Simulation summary

formula  space group  system  method  remark  result
SrIn2O4(100)/InGaO3(0001) interface  -  -  r²SCAN+rVV10 with HSE06 band edges  -  valence band lineup (SrIn2O4 measured from InGaO3) -0.0392 eV; conduction band lineup (SrIn2O4 measured from InGaO3) 0.152 eV
As1 Bi3 O7  R3m  negative charge carriers (e⁻)  r²SCAN with spin–orbit coupling  -  Seebeck coefficient at 900 K and a carrier concentration of 1e+18 cm⁻³ -733 uV/K; Seebeck coefficient at 900 K and a carrier concentration of 1e+19 cm⁻³ -535 uV/K; Seebeck coefficient at 900 K and a carrier concentration of 1e+20 cm⁻³ -337 uV/K; Seebeck coefficient at 900 K and a carrier concentration of 1e+21 cm⁻³ -141 uV/K
TbSb  Fm-3m  holes  r²SCAN with spin–orbit coupling  The undoped crystal's own electrons and holes change the coefficient by 10 μV/K or more up to 10²¹ per cm³ at 300 K, up to 10²¹ at 600 K and up to 10²¹ at 900 K, and the second set's often at heavier doping and lower temperature too. Those values, of which some even have their sign reversed, hang on the overlap, and on giving electrons and holes the same relaxation time. r2SCAN can close a real gap. In the DFT code and without spin-orbit coupling, HSE06 gives these bands no gap  peak τ-scaled power factor σS²/τ at 300 K 0.094 ×10¹⁰ W/(m K² s); peak τ-scaled power factor σS²/τ at 600 K 0.49 ×10¹⁰ W/(m K² s); peak τ-scaled power factor σS²/τ at 900 K 1.4 ×10¹⁰ W/(m K² s)
Cr1 Si1 Zr1  Pnma  -  r²SCAN  -  V_zz(Zr) -0.98 ×10²¹ V/m²; Zr-site field-gradient asymmetry parameter 0.46; unsigned quadrupole coupling constant (QCC) of Zr 4.15 MHz; highest pure quadrupole resonance frequency of zirconium 1.20 MHz; V_zz(Cr) 1.25 ×10²¹ V/m²; Cr-site field-gradient asymmetry parameter 0.29
CaMoO3  Pnma  -  r²SCAN  -  magnetization M 0.00 μB/atom
Ba3 Si2 Sr1  Pmc21  -  r²SCAN  -  maximum polar LO phonon wavenumber 231 1/cm
Al4 As1 P3  R-3m  -  MACE-MPA-0 (machine-learned potential)  -  C44 50.23 GPa; ν (Hill average) 0.290; aggregate compressional wave velocity V_P 6.731 km/s; v_t (polycrystal) 3.659 km/s; elastic Debye temperature θ_D 475.3 K
Ta2MoGa  P4/mmm  (110) surface, 4.7 Å film  r²SCAN  -  mean distance to the closest neighbouring atom 2.656 Å; slab thickness d between the centres of the outermost atoms 3.218 Å; shortest interatomic distance 2.587 Å
Pb2CdSnCl8  P2/m  -  r²SCAN+rVV10  -  per-atom electron population of the occupied Pb(6s) states 2.0; barycentre of the filled part of the Pb 6s band referenced to the valence band edge E_v -6.53 eV; per-atom electron population of the occupied Pb(6p) states 1.2; per-atom electron population of the occupied Cd(4d) states 10; barycentre of the filled part of the Cd 4d band referenced to the valence band edge E_v -7.72 eV; per-atom electron population of the occupied Sn(5s) states 2.0
Rh4 Sb3 Te5  R3  -  r²SCAN+rVV10  -  bulk elastic modulus 115 GPa
Sr4SbSe2Cl  I4/mmm  -  r²SCAN+rVV10  -  m_h* (ab plane) 0.41 mₑ; hole eff. mass (c direction) 0.79 mₑ
Pt(110) on a VFeSb(110) substrate  -  -  r²SCAN+rVV10  -  shortest interatomic distance across the interface 2.47 Å; interface dipole 1.09 eV
C1 Ca1 Ge2 Mo2  P4/mmm  -  r²SCAN  -  unscreened Drude plasma energy 3.61 eV; lowest unscreened intraband plasma energy over electric-field directions 2.31 eV; lowest plasmon energy ħω_pl 18.63 eV; solar absorptivity of the opaque material 47 %; visible transmittance T_vis at a film thickness of 10 nm 23 %; spectral width of the hyperbolic regime 0.00 eV
As3 Bi4 Te1  Pm  -  r²SCAN+rVV10  -  cell volume per atom 29.3 Å^3/atom
La5 Mg2  C2/m  -  r²SCAN  -  magnetization M 0.00 μB/atom
Li3 O4 Sb1  P2/c  substitutional Ni on the Li site (Ni_Li), site 2e at 0 0.65 0.25  DD-RSH-CAM  -  ε(2+/+) − E_v 0.94 eV; E_c − ε(2+/+) 6.12 eV
interface between MgRh and AlN(0001)  -  -  r²SCAN  -  interfacial energy γ 2.03 J/m^2
Ca2Ir5Si4  Fmmm  -  r²SCAN  -  ε_1 at 633 nm -1.7; imaginary permittivity ε″ at 633 nm 14
Cr5 Ga6 Pd1  Immm  (121) facet  r²SCAN  -  γ_surf 1.26 J/m^2
S2 Se2 W1 Zr1  P3m1  +1.6% biaxial strain in the (0001) plane, other dimensions held  rVV10  -  lowest zone-center optical phonon frequency (negative if imaginary) 18.65 1/cm
Bi1 Ca1 O6 Sr1 Y1  P-4n2  -  r²SCAN  -  enthalpy of formation -2.60 eV per atom
Ag5 F2 S4 V1  Amm2  -  r²SCAN  -  mean Bader atomic volume of silver 19.4 Å³; mean Bader atomic volume of vanadium 9.8 Å³; mean Bader atomic volume of sulfur 23.7 Å³; mean Bader atomic volume of fluorine 13.5 Å³
Ge3 Ir1 V12  Pmmm  -  r²SCAN  -  N(E_F) including spin-orbit coupling 1.05 per eV per atom
Ba1 Bi1 Pd1  P-6m2  -  r²SCAN+rVV10  -  volume-specific absorption cross-section σ_abs/V of a small sphere in H₂O (400–700 nm) 24 μm²/μm³; volume-specific absorption cross-section σ_abs/V of a small sphere in H₂O (700–1350 nm) 8.3 μm²/μm³
UNi2Si2  I4/mmm  -  r²SCAN  -  magnitude of the spin contribution to the uranium magnetic moment in the presence of SOC 1.93 μ_B
Fr2 O12 W3 Zr1  C2  substitutional N on the O site (N_O), site 4c at 0.13 0.69 0.69, in the growth that favours it most  r²SCAN with HSE06 band edges  -  ΔE_f(q = +3) with the Fermi energy at the VBM -3.37 eV; ΔE_f(q = +2) with the Fermi energy at the VBM -1.77 eV; ΔE_f(q = 0) with the Fermi energy at the VBM 2.44 eV; ΔE_f(q = -1) with the Fermi energy at the VBM 4.25 eV
Ce1 Rb3 S6 Sc2  C2/m  -  r²SCAN+rVV10  -  absolute difference between majority- and minority-spin VBM energies 1.94 eV; conduction band edge splitting ΔE_c between spin channels 0.05 eV
Ga2 Ni3 V1  P4/mmm  -  r²SCAN  -  DOS at the Fermi level 0.58 per eV per atom
SrAgAu4  F-43m  -  r²SCAN  -  cell volume per atom 20.6 Å^3/atom
Rh2Pd2SbAs  P4mm  -  r²SCAN  -  unit-cell parameter a 3.946 Å; unit cell dimension c 6.390 Å; calculated density 10.27 g/cm³; mean distance to the closest neighbouring atom 2.475 Å
Ge2 La1 Mg1  Pnma  -  r²SCAN  -  unsigned quadrupole coupling constant (QCC) of Mg 2.48 MHz; highest pure quadrupole resonance frequency of magnesium 0.703 MHz
GdZn3As3  P63/mmc  -  r²SCAN  -  conduction-band density-of-states effective mass 1.4 mₑ; electron effective density of states (Nc) at 300 K 4e+19 cm^-3; energy offset of the next same-spin conduction band 0.00 eV; hole effective mass 0.45 mₑ; hole DOS effective mass 0.71 mₑ; hole effective density of states (Nv) at 300 K 1.5e+19 cm^-3